Calculated properties

* Sc4TaPN4 (Immm): vdW-DF2 cell volume (Z = 2) 263.3 Å³
* BaPdP2O7 (Pnma): r²SCAN+rVV10 cell volume (44 atoms) 577.3 Å³
* BaSrSO (I-4m2): DFT-HSE06 cell volume (Z = 4) 401.1 Å³, volume per atom 25.07 Å³
* MnN2Cl2 (C2/m): r²SCAN+rVV10 cell volume 213.9 Å³, number of atoms in the cell 10, volume per atom 21.39 Å³
* HfPtGe2 (P4/nmm): DFT-HSE06 cell volume (8 atoms) 136.2 Å³
* LiBaF3 (Pm-3m): rev-vdW-DF2 cell volume (5 atoms) 63.91 Å³
* Sc2B3O (R-3m): DFT-r2SCAN cell volume (hexagonal axes, 36 atoms) 382.0 Å³
* CuTa12Mo11O48 (Cmmm): r²SCAN+U cell volume (Z = 2) 1716 Å³
* RbTl2F7 (Cmmm): DFT-r2SCAN cell volume 337.2 Å³, number of atoms in the cell 20
* L12 NiAu3 (Pm-3m): DFT-PBEsol cell volume (Z = 1) 61.64 Å³, volume per atom 15.41 Å³
* Sc2Sn3N4 (P-3m1): r²SCAN+rVV10 cell volume (Z = 2) 314.6 Å³, volume per atom 17.48 Å³
* Sn3Si2C3 (P3m1): DFT-PBEsol cell volume 141.2 Å³, number of formula units Z 1